Computed values

At the HISS level, the Ti-Al compound TiAl3 [P4/mmm, #123] shows a cell volume (4 atoms) of 64.77 Å³.
According to PET-OMAD-S+D3(BJ) (machine-learned potential), indium aluminum nitride (InAlN2) [R-3m, #166] has a unit cell volume (hexagonal axes) of 121.7 Å³ and a number of formula units Z of 3.
At the r²SCAN level, calcium gallium arsenide (Ca3Ga2As4) [C2/c, #15] shows a volume of the unit cell (36 atoms) of 873.9 Å³.
At the r²SCAN level, NaY2Hf4C2N5 [R-3m] shows a volume of the unit cell (hexagonal axes, Z = 3) of 553.1 Å³ and a volume per atom of 13.17 Å³.